Simulation summary

GaNiCo2 (space group Cmcm, no. 63) | DFT (r2SCAN) | magnetization M: 0.00 μ_B/atom
MnScInTe3 (space group Cmcm) | r²SCAN+rVV10 | magnetization M: 0.00 μ_B/atom
CoI2, sheet | DFT (LDA) | magnetization M: 0.33 μ_B/atom
MoGaO4 (space group I4_1md, no. 109) | r²SCAN+U | magnetization M: 0.00 μ_B/atom
NiPtF2 (space group R-3m) | r²SCAN+U+rVV10 | magnetization M: 0.63 μ_B/atom
CdCl2-type CoCl2 | r²SCANh (remark: in its own antiferromagnetic order) | magnetization M: 0.00 μ_B/atom
AuBiO2 (space group C2/c, no. 15) | DFT (r2SCAN) | magnetization M: 0.00 μ_B/atom
FeMnB3(001) surface (space group Cmcm, no. 63), 7.4 Å film | hybrid DFT (HSE06) | magnetization M: 1.02 μ_B/atom